{"compound": "phenakite-type AsLiO4Zn", "method": "r2SCAN meta-GGA", "unit cell volume (hexagonal axes) [Å³]": 1609, "number of atoms in the cell": 126}
{"compound": "InTa3", "space_group": "Pm-3n", "method": "DFT (PBEsol)", "cell volume [Å³]": 145.8, "number of atoms in the cell": 8, "volume per atom [Å³]": 18.23}
{"compound": "CoMoNi2O6", "space_group": "Pc", "method": "r2SCAN+U", "conventional cell volume (20 atoms) [Å³]": 224.4}
{"compound": "BiLa2Sb", "space_group": "P4/mmm", "method": "r2SCAN meta-GGA", "volume of the unit cell (Z = 1) [Å³]": 144.6}
{"compound": "B2CaRu2", "space_group": "Fddd", "method": "r2SCAN meta-GGA", "volume of the unit cell (Z = 8) [Å³]": 578.4}
{"compound": "HgMgTe2", "space_group": "Imma", "method": "r2SCAN meta-GGA", "cell volume V [Å³]": 898.3, "number of formula units Z": 8}
{"compound": "Ba2O6TaTi", "space_group": "Fm-3m", "method": "r2SCAN meta-GGA", "volume of the conventional unit cell (Z = 4) [Å³]": 531.4}
{"compound": "F3Rh", "space_group": "R-3c", "method": "SevenNet-0 (machine-learned potential)", "unit-cell volume (hexagonal axes) [Å³]": 312.5, "number of atoms in the cell": 24}